Computed values

Crystal	Space group	Case	Method	Remark	Result	measured
Cu2ZnSiTeS3	Cm	interstitial H	r²SCAN with HSE06 band edges	-	trap level Et − Ev (+/-) 0.58 eV; trap depth Ec − Et (+/-) 1.26 eV	-
monoclinic BiInS2	P21/m	-	r²SCAN+rVV10	-	L* 67; a* (CIELAB colour) -1; yellowness (b*) -2; CIELAB chroma C* 2	-
CdGa2SeS3	P1	-	DFT-r2SCAN	-	V/N 23.7 Å³/atom	-
triclinic MgZnSeS	P1	ε_biax = +1.2% in the (001) plane	DFT-PBEsol	-	lowest Γ-point phonon frequency excluding acoustic modes (imaginary reported as negative) 56.99 1/cm; mean electronic dielectric constant ε∞ 5.896; n_avg (long-wavelength limit, mean over directions) 2.428	-
Cd3Se2S	Cc	V on Cd's site, site 4a at 0 0.08 0	r²SCAN+rVV10 with HSE06 band edges	-	emission FWHM at 300 K for hole capture in charge state 0 0.30 eV	-
Ti4GaAs	P4/mcc	-	DFT-r2SCAN	-	L* 78; a* (CIELAB colour) 0.00; yellowness (b*) 5; CIELAB chroma C* 5	-
Zr2SnC MAX phase	-	-	r²SCAN+rVV10	-	ΔEf -0.92 eV atom⁻¹	-
La2BiO2	I4/mmm	(103) surface	DFT-r2SCAN	-	surface formation energy 0.72 J/m2	-
tetragonal CrSiSe2F	P4/mmm	-	DFT-r2SCAN	metallic, and in good metals electrons carry most of the heat	B/G ratio 1.77; vl 5.28 km s⁻¹; shear-wave speed cs 3.00 km s⁻¹; mean sound speed 3.33 km s⁻¹; Debye temperature 381 K; amorphous limit of the lattice thermal conductivity 0.93 W/m·K	-
monoclinic Ti2H	C2/m	-	r²SCAN+SOC	-	DOS near EF (about ±0.2 eV) 1.014 states/eV per atom; mean magnitude of the group velocity on the Fermi surface 3.564 10⁵ m/s	-
γ-Bi2WO6	-	oxygen self-interstitial	r²SCAN with HSE06 band edges	-	trap level Et − Ev (2+/+) 0.78 eV; trap depth Ec − Et (2+/+) 2.58 eV; trap level Et − Ev (+/0) 1.17 eV; trap depth Ec − Et (+/0) 2.19 eV; trap level Et − Ev (0/2-) 1.68 eV; trap depth Ec − Et (0/2-) 1.67 eV	-
cubic CoSbS	P213	(100) facet, top layer SbS, then Co	DFT-r2SCAN	-	energy of occupied surface states above the valence band maximum 0.20 eV; empty surface state depth below EC 0.12 eV; mean tensile surface stress (τ11 + τ22)/2 0.0 N/m	-
hexagonal Sr2(NO3)(OH)3	P-62m	strontium self-interstitial	r²SCAN with HSE06 band edges	further charges may be stable	number of unpaired spins in charge state +2 0.00; number of unpaired spins in charge state +1 1	-
trigonal Ba3Bi2MnO9	P-3m1	-	r²SCAN+U	-	total magnetic moment per atom 0.00 μB/atom	-
cubic Ca6HfO8	Fm-3m	-	r²SCAN+D3(BJ)	-	static relative permittivity 12.1	-
Ti3Ru2NiGa2Al	Amm2	-	DFT-r2SCAN	-	crystal density 7.237 g/cm^3; mean NN distance 2.527 angstrom; a 3.067 angstrom; b lattice parameter 12.14 angstrom; lattice parameter c 7.036 angstrom; average nearest-neighbor distance at the 11-coordinate Ru site 2.718 angstrom	-
tetragonal CdTa2O6	P42/mnm	-	DFT-r2SCAN	-	V/N 12.4 Å³/atom	-
trigonal La6MnSn2S14	P3	-	Boltzmann equation in r²SCAN	without scattering by spins	κph anisotropy (most conductive over least conductive direction) at T = 300 K in r2SCAN 1.15; lowest directional κL at 300 K (r2SCAN) 1.28 W/m·K; BTE-calculated mean phonon thermal conductivity κph at 300 K using the r²SCAN functional 1.34 W/m·K	-
tetragonal AgAlZrTe4	I-4	-	MACE-MPA-0 (machine-learned potential)	-	V/N 37.3 Å³/atom	-
monoclinic Mg8RhBi2	C2/m	-	DFT-r2SCAN	-	second-order elastic constant C44 17.2 GPa; second-order elastic constant C55 8.0 GPa; second-order elastic constant C66 7.2 GPa; second-order elastic constant C15 -0.4 GPa; second-order elastic constant C25 7.0 GPa; second-order elastic constant C35 8.4 GPa	-
MnRuIr2	I4/mmm	-	DFT-r2SCAN	-	mean imaginary dielectric constant ε₂ due to interband transitions at wavelengths of 800 to 2500 nm 66	-
monoclinic C10H10Br2O6	Cc	-	r²SCAN+rVV10	-	energy offset between the first and second valence bands 0.00 eV	-
a-Si0.46Al0.3Y0.24O1.05N0.45	-	-	DFT-r2SCAN	a learned potential made the glass	low-frequency dielectric constant 9.88	-
wurtzite CdTe	-	uniaxially strained by -1% along [0001]	bond-order (force field)	-	lowest Γ-point phonon frequency excluding acoustic modes (imaginary reported as negative) 46.58 1/cm	-
P-3m1 CaZn2As2(10-11) on Pm-3m BaSnO3(110)	-	-	r²SCAN+rVV10	-	ideal work of separation 0.903 J/m2; shortest interatomic distance across the interface 1.96 angstrom; interface dipole potential -0.414 eV	-
cubic LiPdGa2	Fm-3m	-	r²SCAN+rVV10	-	modulus of rigidity 36 GPa; Young's modulus 97 GPa	-
orthorhombic Dy3O4Br	Cmcm	-	DFT-r2SCAN	-	hole effective mass along the a axis 1.5 mₑ; hole eff. mass (b direction) 2.2 mₑ; hole effective mass along c 8.3 mₑ	-
rhombohedral GeAs2Te4	R-3m	-	r²SCAN+D4	-	crystal density 6.29 g/cm^3; energy above the convex hull of competing phases 32 meV/atom	density 6.26 g/cm³ (trigonal, X-ray density)
Pb4CdS4Te	I4/m	-	DFT-HSE06	-	theoretical VBM–CBM gap 1.25 eV	-
orthorhombic YSc2Te	Cmcm	-	DFT-r2SCAN	-	V/N 25.6 Å³/atom	-
tetragonal W2RhCo	I4/mmm	-	DFT-r2SCAN	-	ρab (phonon-limited, 300 K) 7.593 μΩ·cm; phonon-limited electrical resistivity ρc at 300 K 7.823 μΩ·cm; e-ph coupling constant 0.308; electronic mean free path at T = 300 K 11.96 nm	-
tetragonal FeNi5P	P4/mmm	-	r²SCAN+SOC	-	DOS near EF (about ±0.4 eV) 0.477 states/eV per atom; highest spin magnetic moment among all atomic sites 3.343 μB; maximum on-site orbital magnetic moment (absolute value) 0.046 μB	-